Simulation summary

Calculations on Mg5AlSn4 [P4/mmm] with r2SCAN yield an EFG tensor eigenvalue Vzz for Al of -0.84 ×10²¹ V/m², a ηQ(Al) of 0.00, an unsigned quadrupole coupling constant (QCC) of Al of 2.97 MHz and a position of the highest-frequency peak in the aluminum NQR spectrum of 0.892 MHz.
With PBEsol, we obtain for a neutral C vacancy in HfVAlC [P63mc] (C-rich) a ΔEf of 3.05 eV.
With HSE06, we obtain for N incorporated on the O sublattice (N_{O}) in CuY₃O₆ [P1̄] (Wyckoff 2i, at 0.15 0.29 0.39 in direct coordinates) a (3+/2+) thermodynamic transition level above the valence band edge of 0.10 eV, a (3+/2+) thermodynamic transition level below the conduction band edge of 2.15 eV, a (0/1-) thermodynamic transition level above the valence band edge of 2.08 eV and a (0/1-) thermodynamic transition level below the conduction band edge of 0.18 eV.
Calculations on NiNb₂Se₅ [Cmcm] with r2SCAN+rVV10 yield a DOS(EF) of 0.20 per eV per atom.
Calculations on N incorporated on the O sublattice (N_{O}) (5-fold site) in Rb₂Sb₂Al₂O₇ [P3̄m1] (substitution level 1/14) with PBEsol yield a computed highest occupied to lowest unoccupied eigenvalue gap of 0.000 eV.
Calculations on Cu₂LaMg [Fm3̄m] ((111) in-plane biaxial strain of +2.4%) with HSE12s yield a minimum optical phonon frequency ω_min at the Γ point (imaginary modes negative) of 58.92 cm-1.
With r2SCAN+rVV10, we obtain for indium(III) selenide [P3̄m1] an exfoliation energy of 18.1 meV Å⁻².
Calculations on Se incorporated on the Br sublattice (Se_{Br}) in cesium bismuth bromide [P3̄m1] (Wyck. 3e, frac. coords 0.5 0 0, defect's lowest-energy growth limit) with r2SCAN+rVV10 with HSE06 band edges yield a defect formation energy at the valence band maximum (q = +3) of 1.27 eV, a defect formation energy at the valence band maximum (q = +2) of 1.11 eV, a defect formation energy at the valence band maximum (q = +1) of 0.91 eV, a defect formation energy at the valence band maximum (q = 0) of 1.66 eV and a defect formation energy at the valence band maximum (q = -1) of 2.60 eV.
Calculations on Cu₂Rh₃Sb [P3̄m1] with r2SCAN yield an incompressibility of 201 GPa.
Calculations on NpK₂I₆ [R3̄] with r2SCAN+rVV10 shifted to the HSE06 gap yield a RI at 589 nm (polarization ⊥ c) of 2.14 and a refractive index for 589 nm light polarised parallel to the c-axis of 2.15.
Calculations on CoW₂B₂ [Immm] with r2SCAN yield a magnetic moment of 0.00 Bohr magnetons per atom.
With r2SCAN+rVV10, we obtain for Ga₂Ba₃Sb₄ [C2/m] (remark: metallic, and in good metals electrons carry most of the heat) a Pugh's ductility index (B/G) of 2.09, a longitudinal wave velocity of 3.22 km s⁻¹, a shear wave velocity of 1.74 km s⁻¹, a Debye velocity of 1.94 km s⁻¹, a Debye temperature (ΘD) of 178 K and an amorphous limit of the lattice thermal conductivity of 0.35 W/m·K.
Calculations on the (110) surface of Cu₂Pt₃Co [Pmm2] (film 4.3 angstroms in thickness) with PBEsol yield a surface energy σ of 1.85 J/m2.
With r2SCAN, we obtain for ZnTi₆Sb [Pm3̄] an unsigned quadrupole coupling constant (QCC) of Zn of 1.09 MHz, a position of the highest-frequency peak in the zinc NQR spectrum of 0.310 MHz, an EFG tensor eigenvalue Vzz for Sb of -0.59 ×10²¹ V/m², a ηQ(Sb) of 0.11, an unsigned quadrupole coupling constant (QCC) of Sb of 7.78 MHz and a position of the highest-frequency peak in the antimony NQR spectrum of 2.33 MHz.
With r2SCAN+U+rVV10, we obtain for CrPbCsCl₆ [P312] a mean atoms-in-molecules (AIM) basin volume for Cs of 39.1 Å³, a mean atoms-in-molecules (AIM) basin volume for Pb of 24.8 Å³, a mean atoms-in-molecules (AIM) basin volume for Cr of 9.2 Å³ and a mean atoms-in-molecules (AIM) basin volume for Cl of 32.7 Å³.
Calculations on BePd₆Sb₂ [P6̄2m] with r2SCAN yield a Pd 4d orbital occupancy per atom of 9.3, an occupied Pd 4d band centre relative to EF of -3.09 eV, a Sb 5s orbital occupancy per atom of 1.6, an occupied Sb 5s band centre relative to EF of -10.24 eV, a Sb 5p orbital occupancy per atom of 3.2 and an occupied Sb 5p band centre relative to EF of -4.44 eV.
With r2SCAN, we obtain for Au₆PdMg₂ [C2/m] a total DOS at the Fermi energy calculated with SOC of 0.30 per eV per atom.
With r2SCAN, we obtain for schaurteite (Ca₃Ge(SO₄)₂(OH)₆·3H₂O) a wavenumber ν̃ of the most intense IR line of 3558 cm-1, an intensity of the strongest infrared line of 5660 km/mol, a total infrared absorption intensity of 25556 km/mol and a maximum polar-mode LO frequency ωLO of 3623 cm-1.
Calculations on Al₂MnSe₂S₂ [C2] with HSE06 yield a computed bandgap energy of 3.55 eV.
Calculations on a neutral Ni monovacancy (V_{Ni}) in ZrNiF₆ [R3̄] (cell size N_atoms = 32) with HSE06 yield a computed highest occupied to lowest unoccupied eigenvalue gap of 0.000 eV.
With r2SCAN, we obtain for SnRh₂MgO₆ [R3] a mean atoms-in-molecules (AIM) basin volume for Mg of 4.7 Å³, a mean atoms-in-molecules (AIM) basin volume for Rh of 12.2 Å³, a mean atoms-in-molecules (AIM) basin volume for Sn of 10.1 Å³ and a mean atoms-in-molecules (AIM) basin volume for O of 11.6 Å³.
With r2SCAN+rVV10 with dielectric-dependent hybrid r2SCAN band edges, we obtain for cubic Ge(110) on tetragonal CuGaSe₂(110) (remark: this method missed its lab check) a conduction band offset Ec(Ge) − Ec(CuGaSe₂) of 0.13 eV.
With r2SCAN, we obtain for the (100) surface of Zn₂CdS₃ [Imm2] a valence band maximum below the vacuum level of 6.27 eV.
Calculations on C incorporated on the As sublattice (C_{As}) in MgBa₂As₂ [Cmc2₁] (4a site at x = 0, y = 0.17, z = 0.71, growth conditions giving the lowest defect formation energy) with r2SCAN+rVV10 with HSE06 band edges yield a formation energy (EF = Eg/2) of 2.36 eV.